formula & symmetry & case & experiment & theory & result \\
\hline
NSc2Zn & Cmcm & - & - & r2SCAN & energy above the convex hull 56 meV/atom; atomisation energy per atom 4.82 eV atom⁻¹; DOS at E_F 0.44 per eV per atom; band-structure Sommerfeld coefficient γ_band 4.12 mJ/(mol K²); crystal density 4.67 g/cc \\
GaTi2W & P4/mmm & - & - & r2SCAN & energy above the convex hull 21 meV/atom; atomisation energy per atom 5.39 eV atom⁻¹; DOS at E_F 0.52 per eV per atom; band-structure Sommerfeld coefficient γ_band 4.92 mJ/(mol K²); crystal density 9.18 g/cc; E_form (SOC) -0.335 eV atom⁻¹ \\
Ag2Cl8NaOs & P2/m & - & - & r2SCAN+rVV10 & energy above the convex hull 40 meV/atom; atomisation energy per atom 3.11 eV atom⁻¹; DOS at E_F 0.20 per eV per atom; band-structure Sommerfeld coefficient γ_band 5.6 mJ/(mol K²); crystal density 4.18 g/cc; E_form (SOC) -0.902 eV atom⁻¹ \\
Au2Ca2In3Zn & Cm & - & - & r2SCAN & energy above the convex hull 17 meV/atom; atomisation energy per atom 3.06 eV atom⁻¹; DOS at E_F 0.36 per eV per atom; band-structure Sommerfeld coefficient γ_band 6.72 mJ/(mol K²); crystal density 8.13 g/cc; E_form (SOC) -0.617 eV atom⁻¹ \\
YGeBi & Cmcm & - & - & r2SCAN+rVV10 & energy above the convex hull 82 meV/atom; atomisation energy per atom 4.33 eV atom⁻¹; DOS at E_F 0.31 per eV per atom; band-structure Sommerfeld coefficient γ_band 2.19 mJ/(mol K²); crystal density 8.11 g/cc; E_form (SOC) -0.667 eV atom⁻¹ \\
FeRuSc4 & P4/mmm & - & - & r2SCAN & energy above the convex hull 61 meV/atom; atomisation energy per atom 4.75 eV atom⁻¹; DOS at E_F 0.58 per eV per atom; band-structure Sommerfeld coefficient γ_band 8.16 mJ/(mol K²); crystal density 4.76 g/cc \\
Sc2IrGa & Fm-3m & - & - & r2SCAN & energy above the convex hull 39 meV/atom; atomisation energy per atom 5.37 eV atom⁻¹; DOS at E_F 0.44 per eV per atom; band-structure Sommerfeld coefficient γ_band 4.16 mJ/(mol K²); crystal density 8.32 g/cc; E_form (SOC) -0.858 eV atom⁻¹ \\
vanadium(IV) oxide (VO2) & I4/m & - & VO2 (P21/c): heat capacity = 59 J/(mol K) (298 K) & r2SCAN+U & isochoric molar heat capacity at 50 K 4.2 J/(mol K); isochoric molar heat capacity at 100 K 16.2 J/(mol K); isochoric molar heat capacity at 200 K 40.2 J/(mol K); isochoric molar heat capacity at 298 K 54.0 J/(mol K); isochoric molar heat capacity at 600 K 68.4 J/(mol K); isochoric molar heat capacity at 1000 K 72.3 J/(mol K) \\
Nb2S8VW & Pmm2 & - & - & PBEsol+DMFT & coefficient of the T-linear term in the electronic heat capacity 29.77 mJ/(mol K²) \\
Ba2CuGe2Si & Fmmm & - & - & r2SCAN & energy above the convex hull 3 meV/atom; atomisation energy per atom 3.96 eV atom⁻¹; DOS at E_F 0.15 per eV per atom; band-structure Sommerfeld coefficient γ_band 2.16 mJ/(mol K²); crystal density 5.40 g/cc \\
Cu2La2O5 & Pbam & (010)-oriented surface, d_slab = 10.4 Å & - & PBEsol+DMFT & coefficient of the T-linear term in the electronic heat capacity 13.779 mJ/(mol K²) \\
CrGeOS & R3m & - & - & r2SCAN+rVV10 & energy above the convex hull 426 meV/atom; atomisation energy per atom 4.34 eV atom⁻¹; DOS at E_F 0.30 per eV per atom; band-structure Sommerfeld coefficient γ_band 2.84 mJ/(mol K²); crystal density 4.76 g/cc \\